When chalcopyrite AgGaSe2 [I-42d] is calculated with ensemble Monte Carlo (on r²SCAN's valleys corrected by HSE06), the fall of the electrons' velocity between the field of its maximum and twice that field is 35 %, the maximum drift velocity of electrons is 1.92 10⁷ cm/s, the field at which electrons reach 90% of their maximum velocity is 13 kV/cm, the electron mobility along the field by Monte Carlo is 1600 cm²/(V s), the field at the electrons' peak velocity is 17 kV/cm and the mean energy of electrons at 100 kV/cm is 1.088 eV.

We ran r²SCAN+rVV10 on parkerite (Ni3Bi2S2) and found that its energy of formation is -0.3 eV/atom.

When (H3O)Al(H5O2)F5·2H2O [Pc, No. 7] is calculated with r²SCAN and r²SCAN+rVV10, the electronic permittivity is 2.02, the ionic permittivity is 6.37, the refractive index is 1.42, the birefringence is 0.042, the reflectance below the gap is 0.030 and the electronic polarisability is 11.0 Å³ per formula unit.

We ran r²SCAN on Ba4ZrTi3O12 [R-3m, No. 166] and found that its volume is 14 Å³/atom.

We ran r²SCAN on Zr2CuAg [P4mm] and found that its permittivity at 633 nm (ε1) is 5.8 and its permittivity at 633 nm (ε2) is 27.

When BaCaLa2In4 [R-3m, No. 166] is calculated with r²SCAN, the electrons per atom (filled shells, In 5s) is 1.4, the band centre from the Fermi level (filled shells, In 5s) is -5.26 eV, the electrons per atom (filled shells, In 5p) is 2.3 and the band centre from the Fermi level (filled shells, In 5p) is -1.37 eV.

We ran r²SCAN on SrYGaS4 [P21/m] and found that its mean electron mass is 0.57 m_e.

We ran r²SCAN shifted to the HSE06 gap on KNaZnH4 [P2_1/m, No. 11] and found that its refractive index at 589 nm (at 4° from c) is 1.76, its refractive index at 589 nm (nearly perpendicular to the bc plane) is 1.77 and its refractive index at 589 nm (along b) is 1.77.